Crystal & Symmetry & Theory & Result \\
\hline
rock-salt TbSe & Fm-3m & DFT-r2SCAN & unit cell volume 191.6 Å³; number of formula units Z 4 \\
SrGe2P2 & C2/m & SCAN+rVV10 & unit cell volume 217.8 Å³; number of atoms in the cell 10 \\
LiPbNO & R3m & DFT-PBEsol & unit cell volume (hexagonal axes) 174.2 Å³; number of formula units Z 3 \\
Th & Fm-3m & optB88-vdW & cell volume 128.7 Å³; number of atoms in the cell 4 \\